Simulation summary

compound, space group, system, theory, remark, total energy with respect to the R-3-ordered phase [meV per atom]
rhombohedral CoPdO3, R3, "62% unlike-species pairs, R3 ordering", DFT (LDA), doubtful: it includes the strain energy of another functional's geometry, 36.22